According to r2SCAN, Fe<sub>6</sub>Co (R-3) has a volume of the conventional unit cell (hexagonal axes) of 243.0 Å³, a number of atoms in the cell of 21 and a volume per atom of 11.57 Å³.

At the r2SCAN level, HSi<sub>3</sub>O<sub>5</sub>F (Ama2) shows a unit cell volume of 837.6 Å³ and a number of atoms in the cell of 40.

According to PBEsol+D3, sodium hexafluoroarsenate (Fm-3m) has a cell volume V of 536.4 Å³, a number of formula units Z of 4 and a volume per atom of 16.76 Å³.

At the r²SCANh level, Cu<sub>12</sub>Zn<sub>6</sub>GeSi<sub>5</sub>Te<sub>12</sub>S<sub>12</sub> (C2) shows a cell volume (Z = 2) of 2111 Å³.

According to HSE06, Pb<sub>2</sub>TiO<sub>3</sub>(TeO<sub>3</sub>) (R3) has a unit cell volume (hexagonal axes, Z = 3) of 459.6 Å³.

At the r²SCAN+rVV10 level, AgCuGeS<sub>3</sub> (Cc) shows a conventional cell volume (24 atoms) of 476.2 Å³ and a volume per atom of 19.84 Å³.

At the r²SCAN+rVV10 level, Y<sub>5</sub>AsTe<sub>4</sub> (I4/mmm) shows a cell volume V (20 atoms) of 563.8 Å³.

At the r²SCAN+U level, Rb<sub>2</sub>CoO<sub>3</sub> (C2/m) shows a unit cell volume (24 atoms) of 469.2 Å³.

At the AM05 level, Hf<sub>4</sub>BN<sub>3</sub> (Pm-3m) shows a volume of the conventional unit cell (Z = 1) of 94.99 Å³.

According to vdW-DF-cx, Zn<sub>2</sub>Si<sub>2</sub>As<sub>3</sub>P (C2) has a volume of the unit cell of 342.1 Å³ and a number of formula units Z of 2.

According to r2SCAN, Cs2AlCl5 (P4/mmm) has a unit cell volume (8 atoms) of 268.6 Å³.

According to MACE-MPA-0 (machine-learned potential), Ni3Pd (P-6m2) has a conventional cell volume (Z = 1) of 48.91 Å³.

At the SevenNet-l3i5 (machine-learned potential) level, hexagonal YGaO<sub>3</sub> (P6<sub>3</sub>cm) shows a unit cell volume (30 atoms) of 382.2 Å³ and a volume per atom of 12.74 Å³.

At the r²SCAN-L level, zirconium silicon sulfide (P4/nmm) shows a unit cell volume of 102.5 Å³ and a number of formula units Z of 2.

According to PET-MAD-S 1.6 (machine-learned potential), BeZn5Se6 (P3m1) has a cell volume V (Z = 1) of 262.3 Å³ and a volume per atom of 21.86 Å³.

According to r2SCAN, TiNbReHg (P4/nmm) has a volume of the unit cell of 140.4 Å³ and a number of atoms in the cell of 8.

At the PET-OMat-S (machine-learned potential) level, ZrS (P4/nmm) shows a unit-cell volume of 72.36 Å³ and a number of formula units Z of 2.

At the PET-MAD-S 1.6+D3(BJ) (machine-learned potential) level, gamma-GaSe (R3m) shows a unit-cell volume (hexagonal axes, Z = 6) of 292.7 Å³.

According to PBEsol, NaMnSe<sub>2</sub> (I-4m2) has a unit cell volume (Z = 2) of 180.6 Å³ and a volume per atom of 22.58 Å³.

At the BLYP level, MgCa (Pm-3m) shows a cell volume V of 63.30 Å³ and a number of atoms in the cell of 2.

At the r²SCAN+D3(BJ) level, TiPtSe<sub>3</sub>Te (Pm) shows a unit cell volume (Z = 1) of 136.2 Å³.

According to PBEsol, CdHg<sub>2</sub>Be<sub>2</sub>O<sub>5</sub> (R3m) has a cell volume V (hexagonal axes, 30 atoms) of 362.0 Å³.

According to r2SCAN, CdAl<sub>4</sub>O<sub>7</sub> (C2/c) has a conventional cell volume (Z = 4) of 583.7 Å³.

At the PET-OMAD-S (machine-learned potential) level, AuAg2Cu2In7 (P2) shows a cell volume V of 239.7 Å³ and a number of atoms in the cell of 12.